Simulation summary

Formula, Symmetry, Method, Resistivity at 300 K of a square wire 8 nm wide [μΩ cm]
MgNi₃Si₂, "P6₃/mmc, #194", DFT (PBEsol), 16.0
YSc₂O₄, "Cmcm, #63", DFT (PBEsol), 33.1